DFT results

tetragonal LaAu2Ag2 (No. 139) was studied in PET-OMat-S (machine-learned potential), where its min. optical phonon freq. at Γ (imag. as negative) equals 59.01 1/cm.
In3AlP3Sb (R3m) (+1.12% shear strain between [0001] and [11-20]) was studied in DFT (PBEsol), where its min. optical phonon freq. at Γ (imag. as negative) equals 31.33 1/cm.
Within PET-OMat-S (machine-learned potential), tetragonal CdZnGe2Sb4 (No. 82) is found to have a min. optical phonon freq. at Γ (imag. as negative) of 29.96 1/cm.
monoclinic Cs2Te5 (No. 12) was studied in DFT-LDA, where its min. optical phonon freq. at Γ (imag. as negative) equals 44.70 1/cm.
rhombohedral HgZn3SeTe3 (No. 160) was studied in r2SCAN meta-GGA, where its min. optical phonon freq. at Γ (imag. as negative) equals 21.22 1/cm.
Within SevenNet-0 (machine-learned potential), Ba2TlVO6 (I4/m) (on the lattice of Ba2TlNbO6) is found to have a min. optical phonon freq. at Γ (imag. as negative) of -86.08 1/cm.
Within DFT (PBEsol), hexagonal PdInO2 (No. 194) is found to have a min. optical phonon freq. at Γ (imag. as negative) of 41.86 1/cm.
Within PET-OMat-S (machine-learned potential), SrScZn2Ga2 (P-3m1) is found to have a min. optical phonon freq. at Γ (imag. as negative) of 81.23 1/cm.
IrBiS (Pca21) was studied in r2SCAN meta-GGA, where its min. optical phonon freq. at Γ (imag. as negative) equals 86.54 1/cm, its lattice thermal conductivity at 300 K, averaged over x, y and z equals 14.62 W/mK and its orientation-averaged phonon thermal conductivity at 300 K for isotopically pure material equals 14.73 W/mK.
Within PET-OMat-S (machine-learned potential), tetragonal Ta2V (No. 129) is found to have a min. optical phonon freq. at Γ (imag. as negative) of 43.69 1/cm.
SnZnSe2 (R3m) (at 1 GPa) was studied in vdW-DF2, where its min. optical phonon freq. at Γ (imag. as negative) equals 30.32 1/cm.
Within HSE06 hybrid DFT, CdZnSeTe (I212121) (at 8 GPa) is found to have a min. optical phonon freq. at Γ (imag. as negative) of 28.09 1/cm.
Within PET-OMat-S+D3(BJ) (machine-learned potential), tetragonal MgHgTe2 (No. 115) (+1% biaxial strain in (001), no Poisson relaxation) is found to have a min. optical phonon freq. at Γ (imag. as negative) of 29.05 1/cm.
Within PBEsol+D3, zinc-blende CdTe (uniaxial [110] strain of +1.6%) is found to have a min. optical phonon freq. at Γ (imag. as negative) of 156.4 1/cm.
TiPdCuAu (I-4m2) was studied in r2SCAN meta-GGA, where its min. optical phonon freq. at Γ (imag. as negative) equals 126.5 1/cm.
Within DFT (PBEsol), monoclinic Cu2TiSe3 (No. 12) is found to have a min. optical phonon freq. at Γ (imag. as negative) of 48.14 1/cm.